Crystal & Symmetry & Theory & Result \\
\hline
Zr4In2N & I41/amd & G₀W₀@r2SCAN & G0W0 quasiparticle lifetime of electrons 2 eV above the Fermi level 5.0 fs; λ$_{IMFP}$ of electrons at an energy of 2 eV (G0W0) 1.3 nm; λ$_{IMFP}$ of electrons at an energy of 5 eV (G0W0) 0.3 nm; quasihole lifetime at 2 eV from one-shot GW 5.0 fs; hole IMFP at 2 eV (G0W0) 1.0 nm \\
Cc bismuth scandate (010)/F$\bar{4}$3m beryllium sulfide (110) & - & r2SCAN+rVV10 with HSE06 band edges & valence band offset E$_v$(film) − E$_v$(substrate) -1.11 eV; conduction band offset E$_c$(film) − E$_c$(substrate) -1.60 eV \\